Crystal & Space group & Functional & Result \\
\hline
Cs$_2$YPuSe$_4$ & P2/m & r²SCAN+rVV10 & effective density of valence states at 300 K 1.4e+19 per cm³; distance to the next valence band of its spin 0.19 eV; distance to the valence top of the other spin 1.22 eV \\
ZrTiMoO$_6$ & Pc & r²SCAN+U & effective density of valence states at 300 K 5.3e+19 per cm³; distance to the next valence band of its spin 0.23 eV; distance to the valence top of the other spin 1.16 eV \\
MgCo$_4$(P$_2$O$_7$)$_4$ & P1 & r²SCAN+U & effective density of valence states at 300 K 1.9e+20 per cm³; distance to the next valence band of its spin 0.06 eV; distance to the valence top of the other spin 0.07 eV \\
vanadium(IV) chloride (VCl$_4$) & P$\bar{1}$ & r²SCAN+U+rVV10 & effective density of valence states at 300 K 2.2e+20 per cm³; distance to the next valence band of its spin 0.00 eV; distance to the valence top of the other spin 1.69 eV \\
TlPuCl$_6$ & R$\bar{3}$ & r²SCAN+rVV10 & effective density of valence states at 300 K 4e+20 per cm³; distance to the next valence band of its spin 0.29 eV; distance to the valence top of the other spin 0.05 eV \\
Ce$_2$Np$_2$N$_7$ & Fd$\bar{3}$m & r²SCAN & effective density of valence states at 300 K 3.5e+20 per cm³; distance to the next valence band of its spin 0.00 eV; distance to the valence top of the other spin 0.06 eV \\
Fr$_2$KNiF$_6$ & I4/mmm & r²SCAN+U & effective density of valence states at 300 K 8.5e+20 per cm³; distance to the next valence band of its spin 0.57 eV; distance to the valence top of the other spin 0.53 eV \\
PtCrGeO6 & P42nm & r²SCAN & effective density of valence states at 300 K 8.6e+19 per cm³; distance to the next valence band of its spin 0.00 eV; distance to the valence top of the other spin 0.42 eV \\
CrH$_2$Cl$_6$ & C2/c & r²SCAN+U+rVV10 & effective density of valence states at 300 K 1.5e+20 per cm³; distance to the next valence band of its spin 0.06 eV; distance to the valence top of the other spin 0.39 eV \\
Li3Ce2USe6 & C2/m & r²SCAN & effective density of valence states at 300 K 6.7e+20 per cm³; distance to the next valence band of its spin 0.00 eV; distance to the valence top of the other spin 1.78 eV \\
SrPu(PO$_4$)$_2$ & C2/m & r²SCAN & effective density of valence states at 300 K 8.9e+20 per cm³; distance to the next valence band of its spin 0.09 eV; distance to the valence top of the other spin 0.44 eV \\
SrMnF$_6$ & R$\bar{3}$m & r²SCAN+U & effective density of valence states at 300 K 4.2e+20 per cm³; distance to the next valence band of its spin 0.22 eV; distance to the valence top of the other spin 0.06 eV \\
Mn$_3$Cr$_3$Nb$_2$O$_{16}$ & P1 & r²SCAN+U & effective density of valence states at 300 K 2e+20 per cm³; distance to the next valence band of its spin 0.04 eV; distance to the valence top of the other spin 1.33 eV \\
Cs2CeCu3F12 & R-3m & r²SCAN & effective density of valence states at 300 K 6.2e+20 per cm³; distance to the next valence band of its spin 0.04 eV; distance to the valence top of the other spin 0.07 eV \\
LiNpBe$_2$H$_8$ & P$\bar{3}$m1 & r²SCAN & effective density of valence states at 300 K 3e+21 per cm³; distance to the next valence band of its spin 0.00 eV; distance to the valence top of the other spin 2.29 eV \\
Cu(AsF6)2 & P-1 & r²SCAN+rVV10 & effective density of valence states at 300 K 1.8e+21 per cm³; distance to the next valence band of its spin 0.78 eV \\